Calculated properties

UCo$_{4}$B$_{4}$ (P4$_{2}$/nmc, #137) by DFT (r2SCAN) => U-6d N(E$_{F}$) per eV per U atom 0.21, U-5f N(E$_{F}$) per eV per U atom 1.15, Co-3d N(E$_{F}$) per eV per Co atom 0.40, B-2p N(E$_{F}$) per eV per B atom 0.13
Y$_{2}$CuAl (P4/mmm, #123) by DFT (r2SCAN) => Y-4d N(E$_{F}$) per eV per Y atom 0.91, Cu-3d N(E$_{F}$) per eV per Cu atom 0.13, Al-3p N(E$_{F}$) per eV per Al atom 0.36
SrZn$_{2}$Al$_{2}$ (I4/mmm, #139) by DFT (r2SCAN) => Sr-4d N(E$_{F}$) per eV per Sr atom 0.48, Zn-3d N(E$_{F}$) per eV per Zn atom 0.010, Al-3p N(E$_{F}$) per eV per Al atom 0.38
Rh$_{2}$MnIn (P4/mmm, #123) by DFT (r2SCAN) => Rh-4d N(E$_{F}$) per eV per Rh atom 0.29, Mn-3d N(E$_{F}$) per eV per Mn atom 0.22, In-5s N(E$_{F}$) per eV per In atom 0.010, In-5p N(E$_{F}$) per eV per In atom 0.13
WMoNi2 (Pm) by DFT (r2SCAN) => W-5d N(E$_{F}$) per eV per W atom 0.73, Mo-4d N(E$_{F}$) per eV per Mo atom 0.82, Ni-3d N(E$_{F}$) per eV per Ni atom 0.83
YCoGa3 (Pm-3m) by DFT (r2SCAN) => Y-4d N(E$_{F}$) per eV per Y atom 0.26, Co-3d N(E$_{F}$) per eV per Co atom 0.83, Ga-4s N(E$_{F}$) per eV per Ga atom 0.041, Ga-4p N(E$_{F}$) per eV per Ga atom 0.14
NaCdIn2 (Cmcm) by DFT (r2SCAN) => Cd-4d N(E$_{F}$) per eV per Cd atom 0.008, In-5s N(E$_{F}$) per eV per In atom 0.068, In-5p N(E$_{F}$) per eV per In atom 0.32
ScRu$_{2}$B$_{3}$ (Cmcm, #63) by DFT (r2SCAN) => Sc-3d N(E$_{F}$) per eV per Sc atom 0.18, Ru-4d N(E$_{F}$) per eV per Ru atom 0.47, B-2p N(E$_{F}$) per eV per B atom 0.094